formula  symmetry  theory  result
Co2B  I4/mcm, No. 140  AM05+SOC  total magnetic moment 1.91 μB/formula unit
Ti4TaN5  I4/m, No. 87  r²SCAN  net magnetisation 0.00 μB per formula unit